PdAu (Pmma), no spin by r2SCAN -> theoretical bandgap energy 0.00 eV
Cs<sub>2</sub>OsO<sub>2</sub>F<sub>4</sub> (C2/m), ε_[001] = -1.2%, uniaxial by OFR2 -> theoretical bandgap energy 1.28 eV
ScRuIn (10-10) (P-62m), t<sub>film</sub> = 17.5 Å by HSE06 -> theoretical bandgap energy 0.00 eV
SrSb<sub>2</sub>F<sub>12</sub> (P-1) by GW (G0W0 from r2SCAN) -> theoretical bandgap energy 9.73 eV
Ca3Al2O6 (I4/mmm) by HSE06 -> theoretical bandgap energy 4.21 eV
BaPdGe<sub>3</sub> (I4mm) by PBEsol -> theoretical bandgap energy 0.00 eV
InBPSb (P3m1) by GW (G0W0 from HSE06) -> theoretical bandgap energy 1.03 eV
LuMoO4Br (P-1), -1.6% uniaxial strain along [001] by MGGAC -> theoretical bandgap energy 2.52 eV
NiSiP<sub>2</sub> (Ima2) by BEEF-vdW -> theoretical bandgap energy 0.00 eV
Ag<sub>2</sub>Mn<sub>2</sub>NpS<sub>6</sub> (C2/m) by HSE06 -> theoretical bandgap energy 0.44 eV
Na<sub>8</sub>GeP<sub>4</sub> (Fd-3m) by r2SCAN -> theoretical bandgap energy 0.66 eV
2H-SiC (P63mc), -0.75% biaxial strain in the (11-20) plane by LDA -> theoretical bandgap energy 2.13 eV [experiment: unstrained SiC (2H, P63mc): band gap = 3.2 eV]
ceria (CeO2) (Fm-3m), on the r2SCAN structure by HSE06 with spin-orbit coupling -> theoretical bandgap energy 3.47 eV [experiment: band gap = 3.2 eV (cubic)]
ZrCd<sub>3</sub> (Pm-3m) by HSE06 -> theoretical bandgap energy 0.00 eV
Rh3PtGa (C2/c) by HSE06 -> theoretical bandgap energy 0.00 eV
CaGaSbS (R3m) by PBEsol -> theoretical bandgap energy 0.69 eV